First-principles data

Compound & Space group & System & Theory & Result \\
\hline
trigonal Co$_{2}$ZrAs$_{2}$ & P-3m1 & keeping the ZrCo$_{2}$P$_{2}$ lattice & PBEsol+DMFT & coefficient of the T-linear term in the electronic heat capacity 14.675 mJ/(mol K²) \\
hexagonal Ga$_{2}$Pd$_{6}$Sb & P-62m & - & r²SCAN & energy above the convex hull 54 meV/atom; cohesive energy of the solid 4.18 eV per atom; D(E$_{F}$) 0.34 per eV per atom; γ$_{bare}$ 7.29 mJ/(mol K²); density ρ 10.5 g cm⁻³; energy of formation including the spin-orbit interaction -0.530 eV per atom \\
hexagonal Pb$_{3}$Th$_{5}$ & P6$_{3}$/mcm & - & r²SCAN & energy above the convex hull 30 meV/atom; cohesive energy of the solid 5.16 eV per atom; D(E$_{F}$) 0.63 per eV per atom; γ$_{bare}$ 11.92 mJ/(mol K²); density ρ 11.49 g cm⁻³; energy of formation including the spin-orbit interaction -0.423 eV per atom \\
LaScNi2Ge2 & P-3m1 & - & r²SCAN & energy above the convex hull 0.0 meV/atom; cohesive energy of the solid 5.01 eV per atom; D(E$_{F}$) 0.40 per eV per atom; γ$_{bare}$ 5.64 mJ/(mol K²); density ρ 6.82 g cm⁻³ \\